Computed values

When amorphous Si50La21Ti19Al10 oxide is calculated with r²SCAN+rVV10 (remark: a learned potential made the glass; this method failed its lab check; its conductivities tend to be low), the Allen-Feldman thermal conductivity at 600 K is 0.891 W/(m K).

When amorphous As30Ge12S32Te26 is calculated with r²SCAN+rVV10 (remark: a learned potential made the glass; this method failed its lab check; its conductivities tend to be low), the Allen-Feldman thermal conductivity at 100 K is 0.128 W/(m K), the Allen-Feldman thermal conductivity at 150 K is 0.136 W/(m K), the Allen-Feldman thermal conductivity at 200 K is 0.140 W/(m K), the Allen-Feldman thermal conductivity at 250 K is 0.142 W/(m K), the Allen-Feldman thermal conductivity at 400 K is 0.144 W/(m K) and the Allen-Feldman thermal conductivity at 500 K is 0.145 W/(m K).

We ran r²SCAN+rVV10 on melt-quenched amorphous Al$_{0.58}$Si$_{0.42}$O$_{1.286}$N$_{0.282}$ (remark: a learned potential made the glass; this method failed its lab check; its conductivities tend to be low) and found that its Allen-Feldman thermal conductivity at 600 K is 1.41 W/(m K).

We ran r²SCAN+rVV10 on melt-quenched amorphous B$_{62}$N$_{29}$C$_{9}$ (density 3.236 g/cm³) (remark: a learned potential made the glass; the glass is under strong stress; this method failed its lab check; its conductivities tend to be low) and found that its Allen-Feldman thermal conductivity at 600 K is 3.50 W/(m K).

When melt-quenched amorphous 40.8Al$_{2}$O$_{3}$-31SrO-28.2HfO$_{2}$ (mol%) is calculated with r²SCAN+rVV10 (remark: a learned potential made the glass; this method failed its lab check; its conductivities tend to be low), the Allen-Feldman thermal conductivity at 100 K is 0.389 W/(m K), the Allen-Feldman thermal conductivity at 150 K is 0.547 W/(m K), the Allen-Feldman thermal conductivity at 200 K is 0.662 W/(m K), the Allen-Feldman thermal conductivity at 250 K is 0.747 W/(m K), the Allen-Feldman thermal conductivity at 400 K is 0.888 W/(m K) and the Allen-Feldman thermal conductivity at 500 K is 0.935 W/(m K).

We ran r²SCAN+rVV10 on amorphous As20Ge14Se66 (remark: a learned potential made the glass; this method failed its lab check; its conductivities tend to be low) and found that its Allen-Feldman thermal conductivity at 100 K is 0.125 W/(m K), its Allen-Feldman thermal conductivity at 150 K is 0.133 W/(m K), its Allen-Feldman thermal conductivity at 200 K is 0.137 W/(m K), its Allen-Feldman thermal conductivity at 250 K is 0.139 W/(m K), its Allen-Feldman thermal conductivity at 400 K is 0.141 W/(m K) and its Allen-Feldman thermal conductivity at 500 K is 0.141 W/(m K).

When melt-quenched amorphous Si$_{0.94}$Ca$_{0.06}$O$_{0.277}$N$_{1.109}$ is calculated with r²SCAN+rVV10 (remark: a learned potential made the glass; this method failed its lab check; its conductivities tend to be low), the Allen-Feldman thermal conductivity at 600 K is 1.64 W/(m K).

When melt-quenched amorphous Si$_{20}$In$_{12}$Te$_{68}$ is calculated with r²SCAN+rVV10 (remark: a learned potential made the glass; this method failed its lab check; its conductivities tend to be low), the Allen-Feldman thermal conductivity at 600 K is 0.116 W/(m K).

When amorphous La49Hf23Zr16Sc12 oxide is calculated with r²SCAN+rVV10 (remark: a learned potential made the glass; this method failed its lab check; its conductivities tend to be low), the Allen-Feldman thermal conductivity at 100 K is 0.403 W/(m K), the Allen-Feldman thermal conductivity at 150 K is 0.547 W/(m K), the Allen-Feldman thermal conductivity at 200 K is 0.648 W/(m K), the Allen-Feldman thermal conductivity at 250 K is 0.717 W/(m K), the Allen-Feldman thermal conductivity at 400 K is 0.819 W/(m K) and the Allen-Feldman thermal conductivity at 500 K is 0.849 W/(m K).

When melt-quenched amorphous Sb$_{24}$As$_{17}$Se$_{51}$Te$_{8}$ is calculated with r²SCAN+rVV10 (remark: a learned potential made the glass; this method failed its lab check; its conductivities tend to be low), the Allen-Feldman thermal conductivity at 100 K is 0.142 W/(m K), the Allen-Feldman thermal conductivity at 150 K is 0.150 W/(m K), the Allen-Feldman thermal conductivity at 200 K is 0.153 W/(m K), the Allen-Feldman thermal conductivity at 250 K is 0.155 W/(m K), the Allen-Feldman thermal conductivity at 400 K is 0.157 W/(m K) and the Allen-Feldman thermal conductivity at 500 K is 0.157 W/(m K).

We ran r²SCAN+rVV10 on melt-quenched amorphous 78.8SnO$_{2}$-15.8In$_{2}$O$_{3}$-5.5Al$_{2}$O$_{3}$ (mol%) (remark: a learned potential made the glass; this method failed its lab check; its conductivities tend to be low) and found that its Allen-Feldman thermal conductivity at 600 K is 0.904 W/(m K).

When melt-quenched amorphous 65.8SnO$_{2}$-26.8Al$_{2}$O$_{3}$-7.4In$_{2}$O$_{3}$ (mol%) is calculated with r²SCAN+rVV10 (remark: a learned potential made the glass; this method failed its lab check; its conductivities tend to be low), the Allen-Feldman thermal conductivity at 100 K is 0.410 W/(m K), the Allen-Feldman thermal conductivity at 150 K is 0.579 W/(m K), the Allen-Feldman thermal conductivity at 200 K is 0.705 W/(m K), the Allen-Feldman thermal conductivity at 250 K is 0.797 W/(m K), the Allen-Feldman thermal conductivity at 400 K is 0.948 W/(m K) and the Allen-Feldman thermal conductivity at 500 K is 0.995 W/(m K).